Simulation summary

According to r2SCAN, a dilute P impurity in NaLaAgSi3 [No. 69] has a solution energy of P relative to its pure element of -0.83 eV, an enthalpy of solution of P at saturation of 0.73 eV, a volume change per P solute atom of -3.7 Å3 and a heat of solution at saturation minus that from the element of 1.56 eV.